Interstitial Al in Ca2Bi10O17 in P1 was studied in the study of a defect (r²SCAN+rVV10, against HSE06's band edges), where its formation energy of the defect with the Fermi level at mid-gap, under growth conditions that favour it equals 0.90 eV and its interstitial formation energy at mid-gap (elemental reference) equals -4.23 eV.
Within the study of a defect (r²SCAN, against HSE06's band edges), a Cl interstitial defect (Cl<sub>i</sub>) in Ba<sub>7</sub>SrTi<sub>8</sub>O<sub>24</sub> in I4mm is found to have a formation energy of the defect with the Fermi level at mid-gap, under growth conditions that favour it of 6.26 eV.